Computed values

crystal & space group & system & theory & remark & highest power factor over relaxation time (300 K) [×10¹⁰ W/(m K² s)] & highest power factor over relaxation time (600 K) [×10¹⁰ W/(m K² s)] & highest power factor over relaxation time (900 K) [×10¹⁰ W/(m K² s)] \\
\hline
Ba2Zn7F18 & P-1, #2 & holes & HSE06 + spin-orbit coupling & The holes are so heavy that they may hop rather than move in bands, which the calculation assumes & 8.4 & 9.6 & 9.7 \\
SrZrGeO5 & C2/c & electrons & r2SCAN + spin-orbit coupling & - & 3.0 & 7.8 & 13 \\